Computed values

mu-Nb6Fe7 [R-3m] by r2SCAN → states at the Fermi level 0.80 per eV per atom